DFT results

| formula | space group | functional | result |
|---|---|---|---|
| tetragonal RuRh6Zn | P4/mmm, #123 | r²SCAN | energy above the hull (EAH) 21 meV per atom; cohesive energy per atom 5.14 eV atom⁻¹; DOS(EF) 0.91 per eV per atom; γ_band 17.20 mJ/(mol K²); mass per unit volume 11.92 g/cm3 |
| cubic TiRuRhZn | F-43m, #216 | r²SCAN | energy above the hull (EAH) 52 meV per atom; cohesive energy per atom 5.10 eV atom⁻¹; DOS(EF) 0.69 per eV per atom; γ_band 6.56 mJ/(mol K²); mass per unit volume 9.51 g/cm3 |
| tetragonal CaRu4B4 | P4_2/nmc, #137 | r²SCAN | energy above the hull (EAH) 87 meV per atom; cohesive energy per atom 6.12 eV atom⁻¹; DOS(EF) 0.79 per eV per atom; γ_band 16.83 mJ/(mol K²); mass per unit volume 7.78 g/cm3 |
| tetragonal CrPd6Cu | P4/mmm, #123 | r²SCAN | energy above the hull (EAH) 5 meV per atom; cohesive energy per atom 4.11 eV atom⁻¹; DOS(EF) 1.24 per eV per atom; γ_band 23.36 mJ/(mol K²); mass per unit volume 10.84 g/cm3 |
| tetragonal Ca2RuIrSi2 | P-4m2, #115 | r²SCAN | energy above the hull (EAH) 0.0 meV per atom; cohesive energy per atom 5.31 eV atom⁻¹; DOS(EF) 0.45 per eV per atom; γ_band 6.30 mJ/(mol K²); mass per unit volume 6.00 g/cm3; formation energy E_f calculated with spin–orbit coupling (SOC) -0.811 eV atom⁻¹ |
| monoclinic Cu2CdIn2Se5 | Cm, #8 | r2SCAN+rVV10 | energy above the hull (EAH) 11 meV per atom; cohesive energy per atom 3.40 eV atom⁻¹; DOS(EF) 0.005 per eV per atom; γ_band 0.11 mJ/(mol K²); mass per unit volume 5.73 g/cm3 |
| tetragonal Ti7Pd | I4/mmm, #139 | r²SCAN | energy above the hull (EAH) 54 meV per atom; cohesive energy per atom 4.73 eV atom⁻¹; DOS(EF) 0.73 per eV per atom; γ_band 13.68 mJ/(mol K²); mass per unit volume 5.44 g/cm3 |
| CaVNiP2 | I-4m2 | r²SCAN | energy above the hull (EAH) 41 meV per atom; cohesive energy per atom 4.61 eV atom⁻¹; DOS(EF) 0.31 per eV per atom; γ_band 3.70 mJ/(mol K²); mass per unit volume 4.24 g/cm3 |
| Co2Ni5Pd | Immm | r²SCAN | energy above the hull (EAH) 94 meV per atom; cohesive energy per atom 4.53 eV atom⁻¹; DOS(EF) 1.07 per eV per atom; γ_band 20.08 mJ/(mol K²); mass per unit volume 9.53 g/cm3 |
| orthorhombic IrZn2 | Cmcm, #63 | r²SCAN | energy above the hull (EAH) 6 meV per atom; cohesive energy per atom 3.65 eV atom⁻¹; DOS(EF) 0.20 per eV per atom; γ_band 1.44 mJ/(mol K²); mass per unit volume 13.11 g/cm3; formation energy E_f calculated with spin–orbit coupling (SOC) -0.272 eV atom⁻¹ |
| orthorhombic Ag14ZnGe | Amm2, #38 | r²SCAN | energy above the hull (EAH) 42 meV per atom; cohesive energy per atom 2.81 eV atom⁻¹; DOS(EF) 0.30 per eV per atom; γ_band 11.2 mJ/(mol K²); mass per unit volume 9.99 g/cm3 |
| hexagonal Ta4AuC2P | P-6m2, #187 | r²SCAN | energy above the hull (EAH) 36 meV per atom; cohesive energy per atom 7.40 eV atom⁻¹; DOS(EF) 0.36 per eV per atom; γ_band 6.72 mJ/(mol K²); mass per unit volume 14.34 g/cm3; formation energy E_f calculated with spin–orbit coupling (SOC) -0.670 eV atom⁻¹ |
| monoclinic Mg2Cu3Ga2 | C2/m, #12 | r²SCAN | energy above the hull (EAH) 80 meV per atom; cohesive energy per atom 3.11 eV atom⁻¹; DOS(EF) 0.23 per eV per atom; γ_band 3.85 mJ/(mol K²); mass per unit volume 5.85 g/cm3 |
| orthorhombic Hf3Ni4Ge4 | Immm, #71 | r²SCAN | energy above the hull (EAH) 17 meV per atom; cohesive energy per atom 5.52 eV atom⁻¹; DOS(EF) 0.30 per eV per atom; γ_band 7.9 mJ/(mol K²); mass per unit volume 10.91 g/cm3; formation energy E_f calculated with spin–orbit coupling (SOC) -0.686 eV atom⁻¹ |
| rhombohedral Sc4PdZn2In | R-3m, #166 | r²SCAN | energy above the hull (EAH) 26 meV per atom; cohesive energy per atom 3.75 eV atom⁻¹; DOS(EF) 0.58 per eV per atom; γ_band 10.96 mJ/(mol K²); mass per unit volume 5.72 g/cm3 |
| rhombohedral Y2Ru3Zn | R-3m, #166 | r²SCAN | energy above the hull (EAH) 1 meV per atom; cohesive energy per atom 5.12 eV atom⁻¹; DOS(EF) 0.57 per eV per atom; γ_band 8.04 mJ/(mol K²); mass per unit volume 8.51 g/cm3 |